First-principles data

orthorhombic Ag2CaS4Sn (space group I222) / HSE / calculated band gap: 1.3 eV
monoclinic Mg5O6V (space group C2/m) / r²SCAN / calculated band gap: 1.8 eV
Na2PbUO6 (space group R3) / HSE / calculated band gap: 2.9 eV
rhombohedral BaGaHSn (space group R3m) / r²SCAN / calculated band gap: 0.6 eV
trigonal B2O6Rb3Sc (space group P-3m1) / HSE / calculated band gap: 4.3 eV
keatite (O2Si) (space group P4_32_12) / r²SCAN / calculated band gap: 6.4 eV; vs expt.: O2Si (quartz, P3121): band gap = 9.0 eV (approximate)
hexagonal AlGeMn3Y (space group P-6m2) / r²SCAN / calculated band gap: 0.0 eV
ZrAuCu4 (space group F-43m), +0.8% biaxial strain in the (111) plane / GGA-PBEsol / calculated band gap: 0.0 eV
tetragonal STiY (space group P4/nmm) / rSCAN / calculated band gap: 0.0 eV
monoclinic Pb3Sn2Te6Zn (space group C2/m) / HSE / calculated band gap: 0.5 eV
orthorhombic FeLiN2Na2 (space group Ibam) / HSE / calculated band gap: 0.0 eV
Cr2P5O16 (space group P2/c) / HSE / calculated band gap: 0.6 eV
Sc2RhGa2 (space group C2/m) / r²SCAN / calculated band gap: 0.0 eV
tetragonal ScSnZr (space group P4/nmm) / r²SCAN / calculated band gap: 0.0 eV
monoclinic C3H7NO5 (space group P2_1/c) / r²SCAN+rVV10 / calculated band gap: 5.3 eV
orthorhombic CoIr5Ta2 (space group Amm2), +1% (001) biaxial strain / rSCAN / calculated band gap: 0.0 eV
tetragonal Ag2AlTi (space group P4/mmm), using the TiCu2Al cell parameters / HSE / calculated band gap: 0.0 eV
monoclinic Br4CoKNa (space group P2_1/m) / HSE / calculated band gap: 4.2 eV
EuAgIn (space group Imm2) / r²SCAN / calculated band gap: 0.0 eV
monoclinic Br2ClRbTl2 (space group Cm) / MS1 / calculated band gap: 3.3 eV
Ba4PCl5 (space group Immm) / HSE / calculated band gap: 2.3 eV
tetragonal RuSb2Sr (1 0 0) surface (space group P4/nmm), film thickness 4.4 Å / GGA-PBEsol (remark: doubtful: the gap is so narrow that the bands may be crossed or inverted) / calculated band gap: 0.1 eV
monoclinic O12Sc2Se4Zn (space group Pc) / HSE / calculated band gap: 5.7 eV
ScInAl2N4 (space group C2/m), -1% biaxial strain in the (001) plane / GGA-PBEsol / calculated band gap: 2.0 eV